[r2SCAN] RbCoS2 (space group I-42d): magnetic moment = 0.0 μB per atom
[r2SCAN] BiScO3 (space group Pnma): magnetic moment = 0.0 μB per atom